Calculated properties

r2SCAN+U run on Co3MnO8 (space group No. 186) finished: mean on site force constant (Co) = 530 N/m, mean on site force constant (Mn) = 385 N/m, mean on site force constant (O) = 262 N/m
r2SCAN run on Sr3Si2B6O16 (space group No. 2) finished: mean on site force constant (Sr) = 106 N/m, mean on site force constant (Si) = 773 N/m, mean on site force constant (B) = 543 N/m, mean on site force constant (O) = 382 N/m
r2SCAN+U run on NiTeO4 (space group No. 74) finished: mean on site force constant (Ni) = 215 N/m, mean on site force constant (Te) = 673 N/m, mean on site force constant (O) = 227 N/m
r2SCAN run on hambergite (Be2(BO3)(OH)) finished: mean on site force constant (Be) = 281 N/m, mean on site force constant (H) = 272 N/m, mean on site force constant (B) = 681 N/m, mean on site force constant (O) = 431 N/m